Formula & Symmetry & Method & Result \\
\hline
Pt$_{6}$Cu$_{2}$Al & No. 136 & DFT (r2SCAN) & plasma frequency 3.99 eV; rms Fermi velocity 4.11 ×10⁵ m/s; resistivity times mean free path 14.2 ×10⁻¹⁶ Ω m²; lowest plasma frequency 3.90 eV; highest plasma frequency 4.04 eV; resistivity times mean free path along best axis 13.7 ×10⁻¹⁶ Ω m² \\
MgCo$_{3}$Ga$_{2}$ & No. 123 & DFT (r2SCAN) & plasma frequency 3.38 eV; rms Fermi velocity 3.85 ×10⁵ m/s; resistivity times mean free path 17.5 ×10⁻¹⁶ Ω m²; lowest plasma frequency 2.99 eV; highest plasma frequency 3.56 eV; resistivity times mean free path along best axis 16.1 ×10⁻¹⁶ Ω m² \\
Y2Ni16Ga & R3m & DFT (r2SCAN) & plasma frequency 2.90 eV; rms Fermi velocity 1.89 ×10⁵ m/s; resistivity times mean free path 15.6 ×10⁻¹⁶ Ω m²; lowest plasma frequency 2.65 eV; highest plasma frequency 3.02 eV; resistivity times mean free path along best axis 14.7 ×10⁻¹⁶ Ω m² \\
La$_{2}$Mg$_{4}$RhAu & No. 38 & DFT (r2SCAN) & plasma frequency 2.93 eV; rms Fermi velocity 3.90 ×10⁵ m/s; resistivity times mean free path 23.9 ×10⁻¹⁶ Ω m²; lowest plasma frequency 2.10 eV; highest plasma frequency 3.78 eV; resistivity times mean free path along best axis 15.3 ×10⁻¹⁶ Ω m² \\
MnPd$_{3}$Al$_{2}$ & No. 123 & DFT (r2SCAN) & plasma frequency 5.35 eV; rms Fermi velocity 6.85 ×10⁵ m/s; resistivity times mean free path 12.4 ×10⁻¹⁶ Ω m²; lowest plasma frequency 3.15 eV; highest plasma frequency 6.16 eV; resistivity times mean free path along best axis 9.40 ×10⁻¹⁶ Ω m² \\
LaRh$_{2}$Zn$_{9}$ & No. 141 & DFT (r2SCAN) & plasma frequency 3.29 eV; rms Fermi velocity 3.93 ×10⁵ m/s; resistivity times mean free path 19.3 ×10⁻¹⁶ Ω m²; lowest plasma frequency 3.16 eV; highest plasma frequency 3.36 eV; resistivity times mean free path along best axis 18.4 ×10⁻¹⁶ Ω m² \\
Ti3W & Fm-3m & DFT (r2SCAN) & plasma frequency 6.08 eV; rms Fermi velocity 4.10 ×10⁵ m/s; resistivity times mean free path 5.87 ×10⁻¹⁶ Ω m²; spin polarisation of current 39 % \\
Rb$_{5}$Pu$_{3}$O$_{12}$ & No. 189 & r²SCAN+U & plasma frequency 1.38 eV; rms Fermi velocity 5.47 ×10⁵ m/s; resistivity times mean free path 140 ×10⁻¹⁶ Ω m²; lowest plasma frequency 0.01 eV; highest plasma frequency 2.40 eV; resistivity times mean free path along best axis 46.7 ×10⁻¹⁶ Ω m² \\
Sr$_{5}$Nb$_{5}$O$_{17}$ & No. 58 & DFT (r2SCAN) & plasma frequency 1.41 eV; rms Fermi velocity 2.71 ×10⁵ m/s; resistivity times mean free path 86.8 ×10⁻¹⁶ Ω m²; lowest plasma frequency 0.14 eV; highest plasma frequency 2.42 eV; resistivity times mean free path along best axis 31.9 ×10⁻¹⁶ Ω m² \\
La$_{2}$RuRh$_{3}$ & No. 194 & DFT (r2SCAN) & plasma frequency 3.16 eV; rms Fermi velocity 3.97 ×10⁵ m/s; resistivity times mean free path 21.0 ×10⁻¹⁶ Ω m²; lowest plasma frequency 2.01 eV; highest plasma frequency 4.68 eV; resistivity times mean free path along best axis 10.7 ×10⁻¹⁶ Ω m² \\
Sr$_{5}$Au$_{5}$Zn$_{2}$ & No. 12 & DFT (r2SCAN) & plasma frequency 3.46 eV; rms Fermi velocity 5.01 ×10⁵ m/s; resistivity times mean free path 22.9 ×10⁻¹⁶ Ω m²; lowest plasma frequency 3.31 eV; highest plasma frequency 3.67 eV; resistivity times mean free path along best axis 19.8 ×10⁻¹⁶ Ω m² \\
La$_{4}$GeTe$_{3}$ & No. 65 & r²SCAN+rVV10 & plasma frequency 3.12 eV; rms Fermi velocity 5.34 ×10⁵ m/s; resistivity times mean free path 28.2 ×10⁻¹⁶ Ω m²; lowest plasma frequency 3.09 eV; highest plasma frequency 3.14 eV; resistivity times mean free path along best axis 27.2 ×10⁻¹⁶ Ω m² \\
W$_{4}$Mo$_{3}$Cr & No. 123 & DFT (r2SCAN) & plasma frequency 5.96 eV; rms Fermi velocity 6.14 ×10⁵ m/s; resistivity times mean free path 9.27 ×10⁻¹⁶ Ω m²; lowest plasma frequency 5.53 eV; highest plasma frequency 6.17 eV; resistivity times mean free path along best axis 8.79 ×10⁻¹⁶ Ω m² \\
Ba$_{2}$Ni$_{3}$Al$_{9}$ & No. 15 & DFT (r2SCAN) & plasma frequency 2.61 eV; rms Fermi velocity 4.21 ×10⁵ m/s; resistivity times mean free path 32.4 ×10⁻¹⁶ Ω m²; lowest plasma frequency 1.64 eV; highest plasma frequency 2.98 eV; resistivity times mean free path along best axis 25.3 ×10⁻¹⁶ Ω m² \\
Hf$_{3}$Mn$_{4}$Si$_{4}$ & No. 71 & DFT (r2SCAN) & plasma frequency 1.52 eV; rms Fermi velocity 1.82 ×10⁵ m/s; resistivity times mean free path 42.6 ×10⁻¹⁶ Ω m²; lowest plasma frequency 0.85 eV; highest plasma frequency 1.91 eV; resistivity times mean free path along best axis 29.2 ×10⁻¹⁶ Ω m² \\
BaIrAl$_{2}$ & No. 166 & DFT (r2SCAN) & plasma frequency 4.78 eV; rms Fermi velocity 5.77 ×10⁵ m/s; resistivity times mean free path 14.4 ×10⁻¹⁶ Ω m²; lowest plasma frequency 1.85 eV; highest plasma frequency 5.70 eV; resistivity times mean free path along best axis 10.6 ×10⁻¹⁶ Ω m² \\
CaYPd$_{2}$ & No. 123 & DFT (r2SCAN) & plasma frequency 5.47 eV; rms Fermi velocity 7.08 ×10⁵ m/s; resistivity times mean free path 12.6 ×10⁻¹⁶ Ω m²; lowest plasma frequency 5.41 eV; highest plasma frequency 5.59 eV; resistivity times mean free path along best axis 11.8 ×10⁻¹⁶ Ω m² \\
6R-CaGe2 & R-3m & DFT (r2SCAN) & plasma frequency 1.47 eV; rms Fermi velocity 3.99 ×10⁵ m/s; resistivity times mean free path 105 ×10⁻¹⁶ Ω m²; lowest plasma frequency 1.33 eV; highest plasma frequency 1.53 eV; resistivity times mean free path along best axis 93.6 ×10⁻¹⁶ Ω m² \\
V$_{5}$FeRu$_{4}$ & No. 123 & DFT (r2SCAN) & plasma frequency 4.74 eV; rms Fermi velocity 3.27 ×10⁵ m/s; resistivity times mean free path 7.92 ×10⁻¹⁶ Ω m²; lowest plasma frequency 4.09 eV; highest plasma frequency 5.04 eV; resistivity times mean free path along best axis 6.99 ×10⁻¹⁶ Ω m² \\
Pr$_{2}$Co$_{2}$SiC & No. 71 & DFT (r2SCAN) & plasma frequency 1.82 eV; rms Fermi velocity 2.55 ×10⁵ m/s; resistivity times mean free path 41.8 ×10⁻¹⁶ Ω m²; lowest plasma frequency 1.42 eV; highest plasma frequency 2.36 eV; resistivity times mean free path along best axis 30.8 ×10⁻¹⁶ Ω m² \\
La$_{6}$TeSe$_{2}$S$_{3}$ & No. 12 & r²SCAN+rVV10 & plasma frequency 3.07 eV; rms Fermi velocity 4.86 ×10⁵ m/s; resistivity times mean free path 27.4 ×10⁻¹⁶ Ω m²; lowest plasma frequency 2.00 eV; highest plasma frequency 3.50 eV; resistivity times mean free path along best axis 21.1 ×10⁻¹⁶ Ω m² \\
MgAg$_{2}$Ga & No. 123 & DFT (r2SCAN) & plasma frequency 7.58 eV; rms Fermi velocity 12.5 ×10⁵ m/s; resistivity times mean free path 11.0 ×10⁻¹⁶ Ω m²; lowest plasma frequency 6.62 eV; highest plasma frequency 8.02 eV; resistivity times mean free path along best axis 10.1 ×10⁻¹⁶ Ω m² \\
Y4GeSbSe2 & P2/m & r²SCAN+rVV10 & plasma frequency 3.70 eV; rms Fermi velocity 7.66 ×10⁵ m/s; resistivity times mean free path 27.6 ×10⁻¹⁶ Ω m²; lowest plasma frequency 3.62 eV; highest plasma frequency 3.79 eV; resistivity times mean free path along best axis 26.4 ×10⁻¹⁶ Ω m² \\
Hf$_{3}$RuGa$_{3}$ & No. 63 & DFT (r2SCAN) & plasma frequency 3.99 eV; rms Fermi velocity 4.69 ×10⁵ m/s; resistivity times mean free path 15.4 ×10⁻¹⁶ Ω m²; lowest plasma frequency 3.06 eV; highest plasma frequency 5.38 eV; resistivity times mean free path along best axis 8.48 ×10⁻¹⁶ Ω m² \\